Calculations on monoclinic lithium manganese zinc oxide LiMn₃Zn₂O₈ [C2/c, No. 15] with r2SCAN yield a calculated gap between occupied and unoccupied bands at the sampled k-points (may overestimate the band gap, reported as 0 below 0.1 eV) of 0.17 eV.